r2SCAN run on Be2N3P [#36], [001] axis strained uniaxially by +0.75% finished: longest distance from N to its first shell of neighbours = 1.839 Å, mean transverse strain = -0.083 %
r2SCAN run on LaTiNO2 [I212121], +3% biaxial strain in the (001) plane finished: longest distance from N to its first shell of neighbours = 1.972 Å, strain normal to the (001) plane = -1.862 %
rVV10 run on C5H5NTe3 [#2], at a pressure of 3 GPa finished: longest distance from N to its first shell of neighbours = 1.382 Å, change in volume = -13.32 %
HSE06+D3 run on C4H6I2N2Zn [#63], at a pressure of 4 GPa finished: longest distance from N to its first shell of neighbours = 1.147 Å, change in volume = -22.02 %
HSE06+D3 run on beta-acetonitrile (C2H3N), at a pressure of 1 GPa finished: longest distance from N to its first shell of neighbours = 1.154 Å, change in volume = -7.720 %